First-principles data

With DFT-r2SCAN, we obtain for Li2Sr2Ge3 in Cmcm a unscreened plasma energy of free electrons of 2.59 eV, a least unscreened plasma energy over polarisations of 1.93 eV, a lowest plasmon of 12.82 eV, a sunlight absorbed by an opaque piece of 61 %, a daylight through a 10 nm film of 43 % and a width of hyperbolic range of 0.00 eV.
Calculations on CuAu in C2/m with DFT-r2SCAN yield a unscreened plasma energy of free electrons of 7.84 eV, a least unscreened plasma energy over polarisations of 7.12 eV, a plasmonic quality −ε1/ε2 at 633 nm of 1.1, a sunlight absorbed by an opaque piece of 23 %, a daylight through a 10 nm film of 39 % and a width of hyperbolic range of 0.00 eV.
With DFT-r2SCAN, we obtain for CaIr3Si2 in Imma, #74 a unscreened plasma energy of free electrons of 4.50 eV, a least unscreened plasma energy over polarisations of 2.41 eV, a plasmonic quality −ε1/ε2 at 633 nm of 0.05, a sunlight absorbed by an opaque piece of 43 %, a daylight through a 10 nm film of 39 % and a mean interband ε2 from 800 to 2500 nm of 26.
With DFT-r2SCAN, we obtain for Pt3GeBi2 in Cmcm a unscreened plasma energy of free electrons of 4.31 eV, a least unscreened plasma energy over polarisations of 4.22 eV, a lowest plasmon of 14.85 eV, a plasmonic quality −ε1/ε2 at 633 nm of 0.67, a sunlight absorbed by an opaque piece of 31 % and a daylight through a 10 nm film of 24 %.
Calculations on Au4In2Sr3Zn2 in P-3m1, #164 with DFT-r2SCAN yield a unscreened plasma energy of free electrons of 4.68 eV, a least unscreened plasma energy over polarisations of 3.12 eV, a lowest plasmon of 4.43 eV, a width of clear window above plasmon of 0.00 eV, a plasmonic quality −ε1/ε2 at 633 nm of 0.55 and a sunlight absorbed by an opaque piece of 35 %.
Calculations on AsCaIr in Cmcm, #63 with DFT-r2SCAN yield a unscreened plasma energy of free electrons of 3.27 eV, a least unscreened plasma energy over polarisations of 2.19 eV, a lowest plasmon of 15.22 eV, a plasmonic quality −ε1/ε2 at 633 nm of 0.26, a sunlight absorbed by an opaque piece of 49 % and a daylight through a 10 nm film of 35 %.
With DFT-r2SCAN, we obtain for Ag7Al2Zn2 in Imm2, #44 a unscreened plasma energy of free electrons of 6.93 eV, a least unscreened plasma energy over polarisations of 6.35 eV, a plasmonic quality −ε1/ε2 at 633 nm of 1.2, a sunlight absorbed by an opaque piece of 24 %, a daylight through a 10 nm film of 29 % and a width of hyperbolic range of 0.00 eV.
With DFT-r2SCAN, we obtain for Sr3Zn8Ga3 in C2/m a unscreened plasma energy of free electrons of 4.01 eV, a least unscreened plasma energy over polarisations of 3.43 eV, a lowest plasmon of 12.07 eV, a plasmonic quality −ε1/ε2 at 633 nm of 0.50, a sunlight absorbed by an opaque piece of 32 % and a daylight through a 10 nm film of 19 %.
With DFT-r2SCAN, we obtain for ordered ZnGa1.5Al0.5 in P21/m, #11 a unscreened plasma energy of free electrons of 5.30 eV, a least unscreened plasma energy over polarisations of 3.55 eV, a lowest plasmon of 13.68 eV, a plasmonic quality −ε1/ε2 at 633 nm of 0.46, a sunlight absorbed by an opaque piece of 25 % and a daylight through a 10 nm film of 10 %.
Calculations on Y5PtSe4 in I4/mmm with DFT-r2SCAN yield a unscreened plasma energy of free electrons of 3.69 eV, a least unscreened plasma energy over polarisations of 2.77 eV, a lowest plasmon of 15.43 eV, a plasmonic quality −ε1/ε2 at 633 nm of 0.25, a sunlight absorbed by an opaque piece of 47 % and a daylight through a 10 nm film of 64 %.
With DFT-r2SCAN, we obtain for Mg2Sn3Y in Cmmm, #65 a unscreened plasma energy of free electrons of 6.22 eV, a least unscreened plasma energy over polarisations of 5.17 eV, a lowest plasmon of 13.27 eV, a plasmonic quality −ε1/ε2 at 633 nm of 0.63, a sunlight absorbed by an opaque piece of 29 % and a daylight through a 10 nm film of 24 %.
With DFT-r2SCAN, we obtain for N3Sn2Ti5 in R-3m, #166 a unscreened plasma energy of free electrons of 4.17 eV, a least unscreened plasma energy over polarisations of 3.08 eV, a plasmonic quality −ε1/ε2 at 633 nm of 0.15, a sunlight absorbed by an opaque piece of 39 %, a daylight through a 10 nm film of 24 % and a mean interband ε2 from 800 to 2500 nm of 47.
Calculations on GaSc4Zn3 in R-3m, #166 with DFT-r2SCAN yield a unscreened plasma energy of free electrons of 3.61 eV, a lowest plasmon of 13.65 eV, a sunlight absorbed by an opaque piece of 48 %, a daylight through a 10 nm film of 25 %, a width of hyperbolic range of 0.00 eV and a mean interband ε2 from 800 to 2500 nm of 13.
With DFT-r2SCAN, we obtain for B3Ni10Ti in Fm-3m, #225 a unscreened plasma energy of free electrons of 2.70 eV, a lowest plasmon of 16.07 eV, a plasmonic quality −ε1/ε2 at 633 nm of 0.24, a sunlight absorbed by an opaque piece of 39 %, a daylight through a 10 nm film of 21 % and a mean interband ε2 from 800 to 2500 nm of 51.
With DFT-r2SCAN, we obtain for ordered Ta0.5Nb0.5Mo7 in Cmmm, #65 a unscreened plasma energy of free electrons of 7.64 eV, a least unscreened plasma energy over polarisations of 7.43 eV, a lowest plasmon of 11.12 eV, a plasmonic quality −ε1/ε2 at 633 nm of 0.00, a sunlight absorbed by an opaque piece of 34 % and a daylight through a 10 nm film of 14 %.
With DFT-r2SCAN, we obtain for Zr5SnSb3 in P63/mcm a unscreened plasma energy of free electrons of 2.86 eV, a least unscreened plasma energy over polarisations of 2.62 eV, a lowest plasmon of 16.92 eV, a plasmonic quality −ε1/ε2 at 633 nm of 0.01, a sunlight absorbed by an opaque piece of 44 % and a daylight through a 10 nm film of 28 %.
Calculations on Sr2Mg3Au6 in R-3c with DFT-r2SCAN yield a unscreened plasma energy of free electrons of 3.76 eV, a least unscreened plasma energy over polarisations of 3.63 eV, a plasmonic quality −ε1/ε2 at 633 nm of 0.63, a sunlight absorbed by an opaque piece of 32 %, a daylight through a 10 nm film of 29 % and a width of hyperbolic range of 0.00 eV.
With DFT-r2SCAN, we obtain for LaLuO2 in R-3m, #166 a unscreened plasma energy of free electrons of 3.27 eV, a least unscreened plasma energy over polarisations of 1.53 eV, a lowest plasmon of 14.63 eV, a plasmonic quality −ε1/ε2 at 633 nm of 0.97, a sunlight absorbed by an opaque piece of 38 % and a daylight through a 10 nm film of 48 %.
Calculations on Al4HfY in F-43m, #216 with DFT-r2SCAN yield a unscreened plasma energy of free electrons of 3.17 eV, a lowest plasmon of 15.35 eV, a sunlight absorbed by an opaque piece of 41 %, a daylight through a 10 nm film of 12 % and a mean interband ε2 from 800 to 2500 nm of 31.
Calculations on CuP4Si3 in Fmm2, #42 with DFT-r2SCAN yield a unscreened plasma energy of free electrons of 3.78 eV, a least unscreened plasma energy over polarisations of 1.68 eV, a lowest plasmon of 1.72 eV, a width of clear window above plasmon of 0.00 eV, a sunlight absorbed by an opaque piece of 60 % and a daylight through a 10 nm film of 51 %.
With DFT-r2SCAN, we obtain for InNZr3 in C2/m, #12 a unscreened plasma energy of free electrons of 2.63 eV, a least unscreened plasma energy over polarisations of 1.46 eV, a lowest plasmon of 14.43 eV, a sunlight absorbed by an opaque piece of 45 %, a daylight through a 10 nm film of 20 % and a width of hyperbolic range of 0.00 eV.
Calculations on Ca2Cu2Zn3 in C2/m with DFT-r2SCAN yield a unscreened plasma energy of free electrons of 5.55 eV, a least unscreened plasma energy over polarisations of 4.10 eV, a lowest plasmon of 11.43 eV, a plasmonic quality −ε1/ε2 at 633 nm of 1.3, a sunlight absorbed by an opaque piece of 28 % and a daylight through a 10 nm film of 42 %.
With r²SCAN+rVV10, we obtain for Sr3PdSn3Bi2 in P-62m a unscreened plasma energy of free electrons of 4.02 eV, a least unscreened plasma energy over polarisations of 3.59 eV, a lowest plasmon of 11.16 eV, a sunlight absorbed by an opaque piece of 46 %, a daylight through a 10 nm film of 29 % and a width of hyperbolic range of 0.00 eV.
With DFT-r2SCAN, we obtain for BRe3 in Cmcm, #63 a unscreened plasma energy of free electrons of 5.19 eV, a least unscreened plasma energy over polarisations of 4.00 eV, a sunlight absorbed by an opaque piece of 37 %, a daylight through a 10 nm film of 14 %, a width of hyperbolic range of 0.00 eV and a mean interband ε2 from 800 to 2500 nm of 49.
With r²SCAN+rVV10, we obtain for Mg7Bi5 in C2/m a unscreened plasma energy of free electrons of 3.27 eV, a least unscreened plasma energy over polarisations of 0.77 eV, a lowest plasmon of 13.23 eV, a sunlight absorbed by an opaque piece of 55 %, a daylight through a 10 nm film of 28 % and a width of hyperbolic range of 0.99 eV.
With DFT-r2SCAN, we obtain for Bi6GeZr10 in P-31m, #162 a unscreened plasma energy of free electrons of 2.22 eV, a least unscreened plasma energy over polarisations of 1.82 eV, a lowest plasmon of 16.99 eV, a sunlight absorbed by an opaque piece of 46 %, a daylight through a 10 nm film of 26 % and a width of hyperbolic range of 0.00 eV.
Calculations on AuBaGa2Sn in Imm2, #44 with DFT-r2SCAN yield a unscreened plasma energy of free electrons of 4.33 eV, a least unscreened plasma energy over polarisations of 3.55 eV, a lowest plasmon of 11.55 eV, a plasmonic quality −ε1/ε2 at 633 nm of 0.08, a sunlight absorbed by an opaque piece of 39 % and a daylight through a 10 nm film of 25 %.
With r²SCAN+rVV10, we obtain for GeNbS3 in Pnma, #62 a unscreened plasma energy of free electrons of 2.00 eV, a least unscreened plasma energy over polarisations of 0.66 eV, a lowest plasmon of 1.75 eV, a width of clear window above plasmon of 0.00 eV, a sunlight absorbed by an opaque piece of 65 % and a daylight through a 10 nm film of 53 %.
With DFT-r2SCAN, we obtain for Ge4Mg7Sr3 in C2/m, #12 a unscreened plasma energy of free electrons of 2.05 eV, a least unscreened plasma energy over polarisations of 1.73 eV, a lowest plasmon of 12.31 eV, a sunlight absorbed by an opaque piece of 49 %, a daylight through a 10 nm film of 22 % and a width of hyperbolic range of 0.00 eV.
With DFT-r2SCAN, we obtain for Ti4CoNiP2 in Pm a unscreened plasma energy of free electrons of 3.11 eV, a least unscreened plasma energy over polarisations of 2.27 eV, a lowest plasmon of 18.99 eV, a sunlight absorbed by an opaque piece of 44 %, a daylight through a 10 nm film of 23 % and a width of hyperbolic range of 0.00 eV.
With DFT-r2SCAN, we obtain for Au4Y3 in R-3, #148 a unscreened plasma energy of free electrons of 2.38 eV, a lowest plasmon of 12.28 eV, a plasmonic quality −ε1/ε2 at 633 nm of 0.86, a sunlight absorbed by an opaque piece of 36 %, a daylight through a 10 nm film of 42 % and a width of hyperbolic range of 0.00 eV.
Calculations on NaZn13-type BaCu13 with DFT-r2SCAN yield a unscreened plasma energy of free electrons of 5.14 eV, a lowest plasmon of 7.63 eV, a plasmonic quality −ε1/ε2 at 633 nm of 0.68, a sunlight absorbed by an opaque piece of 28 %, a daylight through a 10 nm film of 33 % and a mean interband ε2 from 800 to 2500 nm of 36.